Cs3Sc(BO3)2 (space group No. 4) / r²SCAN / volume of the unit cell (Z = 2) 483.4 Å³ / volume per atom 20.14 Å³
Sc8C3S4F (space group No. 166) / r²SCAN / cell volume V (hexagonal axes, 48 atoms) 730.6 Å³ / volume per atom 15.22 Å³
Mg4NiAu2 (space group No. 166) / r²SCAN / volume of the conventional unit cell (hexagonal axes, 21 atoms) 377.6 Å³
Mg2Co (space group P6222) / MACE-MPA-0 (machine-learned potential) / unit cell volume 309.0 Å³ / number of atoms in the cell 18
Ti2CrN (space group No. 194) / r²SCAN / unit-cell volume 102.5 Å³ / number of formula units Z 2 / volume per atom 12.81 Å³
In3AlAs2P2 (space group No. 156) / PET-OMat-S (machine-learned potential) / cell volume 211.6 Å³ / number of formula units Z 1
CsBa2Cr2F11 (space group No. 139) / GGA-PBE / unit-cell volume 573.4 Å³ / number of formula units Z 2
HgBa2CuO4 (space group No. 123) / GGA-PBEsol / volume of the unit cell 143.8 Å³ / number of atoms in the cell 8 / volume per atom 17.98 Å³
MgNi2Pb (space group Fm-3m) / r²SCAN / cell volume V (16 atoms) 241.9 Å³
Cu2Al (space group No. 164) / EAM (force field) / cell volume (Z = 2) 68.74 Å³
TiW2Si2C5 (space group R3m) / vdW-DF2 / unit cell volume (hexagonal axes) 382.0 Å³ / number of atoms in the cell 30 / volume per atom 12.73 Å³
B4P3N (space group No. 215) / GGA-PBE / unit cell volume (8 atoms) 81.67 Å³
HfZrTi2O8 (space group No. 10) / GGA-PBE / cell volume 122.8 Å³ / number of atoms in the cell 12
PdGe (space group F-43m) / GGA-PBEsol / cell volume V 170.7 Å³ / number of atoms in the cell 8 / volume per atom 21.33 Å³
K4InBrCl4 (space group No. 8) / PET-OMAD-S (machine-learned potential) / cell volume V (20 atoms) 627.9 Å³
RuIr3Sn4 (space group No. 146) / GGA-PBEsol / unit cell volume (hexagonal axes) 410.5 Å³ / number of formula units Z 3 / volume per atom 17.10 Å³
Ti2HfMoSe8 (space group No. 8) / rVV10 / conventional cell volume 554.0 Å³ / number of formula units Z 2
Cu2ZnSiS2Se2 (space group Fmm2) / r²SCAN / volume of the conventional unit cell (Z = 4) 622.2 Å³
Si3O4BrCl3 (space group C2) / PBE0 / cell volume V 1286 Å³ / number of atoms in the cell 44
LuSi (space group No. 63) / HSE / unit-cell volume 160.7 Å³ / number of formula units Z 4
AgAlSi2N4 (space group I-4) / GGA-PBE / cell volume 171.7 Å³ / number of formula units Z 2
cryolite-type Na3LuF6 / r²SCAN / volume of the conventional unit cell 272.6 Å³ / number of formula units Z 2 / volume per atom 13.63 Å³
YTe (space group No. 187) / LDA / conventional cell volume (Z = 1) 55.40 Å³ / volume per atom 27.70 Å³
MgSc2WTe6 (space group No. 1) / r2SCAN+rVV10 / unit cell volume (Z = 8) 2302 Å³